[r²SCAN] CoTa3S6 in P6_322, No. 182: N_3d(EF) of Co in states/(eV·Co atom) = 0.38, N_5d(EF) of Ta in states/(eV·Ta atom) = 0.65, N_3p(EF) of S in states/(eV·S atom) = 0.11
[r²SCAN] TiNiPtGa in I-4m2, No. 119: N_3d(EF) of Ti in states/(eV·Ti atom) = 0.30, N_3d(EF) of Ni in states/(eV·Ni atom) = 0.16, N_5d(EF) of Pt in states/(eV·Pt atom) = 0.046, N_4s(EF) of Ga in states/(eV·Ga atom) = 0.002, N_4p(EF) of Ga in states/(eV·Ga atom) = 0.072
[r²SCAN] Ca6MgAg5 in P2/m, No. 10: N_3d(EF) of Ca in states/(eV·Ca atom) = 0.92, N_4d(EF) of Ag in states/(eV·Ag atom) = 0.033
[r²SCAN] Ti2WAl in P4/mmm, No. 123: N_3d(EF) of Ti in states/(eV·Ti atom) = 0.60, N_5d(EF) of W in states/(eV·W atom) = 0.49, N_3p(EF) of Al in states/(eV·Al atom) = 0.25
[r2SCAN+U] Rb5Np2Cl12 in P-1, No. 2: N_6d(EF) of Np in states/(eV·Np atom) = 0.041, N_5f(EF) of Np in states/(eV·Np atom) = 3.68, N_3p(EF) of Cl in states/(eV·Cl atom) = 0.082
[r²SCAN] ScHfZr4Ge4 in P4/m: N_3d(EF) of Sc in states/(eV·Sc atom) = 1.09, N_5d(EF) of Hf in states/(eV·Hf atom) = 0.98, N_4d(EF) of Zr in states/(eV·Zr atom) = 0.83, N_4s(EF) of Ge in states/(eV·Ge atom) = 0.006, N_4p(EF) of Ge in states/(eV·Ge atom) = 0.10
[r²SCAN] La8Zn2Ge in C2/m, No. 12: N_5d(EF) of La in states/(eV·La atom) = 1.01, N_4f(EF) of La in states/(eV·La atom) = 0.12, N_3d(EF) of Zn in states/(eV·Zn atom) = 0.017, N_4s(EF) of Ge in states/(eV·Ge atom) = 0.034, N_4p(EF) of Ge in states/(eV·Ge atom) = 0.27
[r2SCAN+rVV10] TlCuTe in P-6m2, No. 187: N_6s(EF) of Tl in states/(eV·Tl atom) = 0.015, N_6p(EF) of Tl in states/(eV·Tl atom) = 0.090, N_3d(EF) of Cu in states/(eV·Cu atom) = 0.12, N_5s(EF) of Te in states/(eV·Te atom) = 0.00, N_5p(EF) of Te in states/(eV·Te atom) = 0.24
[r²SCAN] CaLaMg2Ge2 in P-3m1, No. 164: N_3d(EF) of Ca in states/(eV·Ca atom) = 0.34, N_5d(EF) of La in states/(eV·La atom) = 1.06, N_4f(EF) of La in states/(eV·La atom) = 0.078, N_4s(EF) of Ge in states/(eV·Ge atom) = 0.007, N_4p(EF) of Ge in states/(eV·Ge atom) = 0.11
[r²SCAN] BaPt2SnSb in P2_1/m, No. 11: N_5d(EF) of Ba in states/(eV·Ba atom) = 0.45, N_5d(EF) of Pt in states/(eV·Pt atom) = 0.31, N_5s(EF) of Sn in states/(eV·Sn atom) = 0.049, N_5p(EF) of Sn in states/(eV·Sn atom) = 0.39, N_5s(EF) of Sb in states/(eV·Sb atom) = 0.039, N_5p(EF) of Sb in states/(eV·Sb atom) = 0.52
[r²SCAN] PrCo2Ga8 in Pbam, No. 55: N_5d(EF) of Pr in states/(eV·Pr atom) = 0.40, N_3d(EF) of Co in states/(eV·Co atom) = 0.67, N_4s(EF) of Ga in states/(eV·Ga atom) = 0.050, N_4p(EF) of Ga in states/(eV·Ga atom) = 0.14
[r²SCAN] Ti2AgGa3 in Imm2, No. 44: N_3d(EF) of Ti in states/(eV·Ti atom) = 0.78, N_4d(EF) of Ag in states/(eV·Ag atom) = 0.057, N_4s(EF) of Ga in states/(eV·Ga atom) = 0.010, N_4p(EF) of Ga in states/(eV·Ga atom) = 0.084
[r²SCAN] Pd9Al2Sb in P4/mmm, No. 123: N_4d(EF) of Pd in states/(eV·Pd atom) = 0.65, N_3p(EF) of Al in states/(eV·Al atom) = 0.17, N_5s(EF) of Sb in states/(eV·Sb atom) = 0.027, N_5p(EF) of Sb in states/(eV·Sb atom) = 0.28
[r²SCAN] FeCo2Rh9 in P4/mmm, No. 123: N_3d(EF) of Fe in states/(eV·Fe atom) = 0.35, N_3d(EF) of Co in states/(eV·Co atom) = 0.85, N_4d(EF) of Rh in states/(eV·Rh atom) = 0.81
[r²SCAN] Y8CAs4S3 in R-3m, No. 166: N_4d(EF) of Y in states/(eV·Y atom) = 0.32, N_2p(EF) of C in states/(eV·C atom) = 0.087, N_4s(EF) of As in states/(eV·As atom) = 0.002, N_4p(EF) of As in states/(eV·As atom) = 0.077, N_3p(EF) of S in states/(eV·S atom) = 0.047
[r²SCAN] HfIn2 in Cmmm, No. 65: N_5d(EF) of Hf in states/(eV·Hf atom) = 0.59, N_5s(EF) of In in states/(eV·In atom) = 0.038, N_5p(EF) of In in states/(eV·In atom) = 0.13